Simulation summary

- tetragonal Zn2Ga6Sn (P4/mmm): DFT (r2SCAN) colour CIELAB (L*) 96, colour CIELAB (a*) 0.00, colour CIELAB (b*) 0.00, colour CIELAB (C*) 0.00
- VRu2Ir6 (C2/m): DFT (r2SCAN) colour CIELAB (L*) 89, colour CIELAB (a*) 0.00, colour CIELAB (b*) 1, colour CIELAB (C*) 1
- tetragonal LaYRh2B2N2 (P4mm): DFT (r2SCAN) colour CIELAB (L*) 70, colour CIELAB (a*) 0.00, colour CIELAB (b*) 2, colour CIELAB (C*) 2
- tetragonal YPt3Sn (I4mm): DFT (r2SCAN) colour CIELAB (L*) 79, colour CIELAB (a*) -3, colour CIELAB (b*) 3, colour CIELAB (C*) 4
- orthorhombic Ni5GeP2 (Immm): DFT (r2SCAN) colour CIELAB (L*) 78, colour CIELAB (a*) -2, colour CIELAB (b*) 7, colour CIELAB (C*) 7
- Co2Ni5Cu (Immm): DFT (r2SCAN) colour CIELAB (L*) 86, colour CIELAB (a*) 0.00, colour CIELAB (b*) 3, colour CIELAB (C*) 3
- tetragonal IrAgZn2 (P4/mmm): DFT (r2SCAN) colour CIELAB (L*) 77, colour CIELAB (a*) 0.00, colour CIELAB (b*) 7, colour CIELAB (C*) 7
- tetragonal LaCu3Si (I4mm): DFT (r2SCAN) colour CIELAB (L*) 80, colour CIELAB (a*) 3, colour CIELAB (b*) 8, colour CIELAB (C*) 8